Simulation summary

Pd$_6$Ge$_2$Sb (10$\bar{1}$0) surface [P$\bar{6}$2m, No. 189], 12.3 Å thin film; HSE03 (remark: doubtful: it includes the strain energy of another functional's geometry); γ$_{surf}$: 1.25 J/m2
tetragonal SrSnO3 [I4/mcm], (100) surface, ending in O over SrSnO; r²SCAN; γ$_{surf}$: 1.35 J/m2
Nb3SnH [Ama2], (120) surface; r²SCAN; γ$_{surf}$: 1.93 J/m2
Sr$_2$Cu$_2$HfSe$_5$ (010) surface [C2/m, No. 12], 8.0 Å thin film; PET-OMat-S (machine-learned potential); γ$_{surf}$: 0.38 J/m2
La$_2$PtAs$_2$ (10$\bar{1}$2) surface [P6$_3$/mmc, No. 194], outermost layer La, subsurface a half-occupied layer of Pt and As; r2SCAN+rVV10; γ$_{surf}$: 1.23 J/m2
Rb2BrCl5 [P21/m], (001) surface; r²SCAN; γ$_{surf}$: 0.13 J/m2
Cs2HgClBr3 [Immm], (100) surface, 10.9 Å film; PET-OMAD-S+D3(BJ) (machine-learned potential); γ$_{surf}$: 0.26 J/m2
Mn$_3$Fe$_2$Si$_3$ (10$\bar{1}$1) surface [P6$_3$/mcm, No. 193], outermost layer Mn, subsurface FeSi; r²SCAN; γ$_{surf}$: 1.98 J/m2
Ag$_{16}$Al$_{16}$Te$_7$Se$_{24}$S (201) surface [C2, No. 5]; r²SCAN; γ$_{surf}$: 0.43 J/m2
Na$_2$IrTaO$_6$ (102) surface [P2$_1$/c, No. 14]; r²SCAN; γ$_{surf}$: 1.37 J/m2
Pd$_2$Ge$_3$ (001) surface [Pnma, No. 62], 12.6 Å thin film; vdW-DF2 (remark: doubtful: it includes the strain energy of another functional's geometry); γ$_{surf}$: 0.85 J/m2
CePdSb [P63/mmc], (11-20) surface, 6.8 Å film; PET-OMat-S (machine-learned potential); γ$_{surf}$: 0.87 J/m2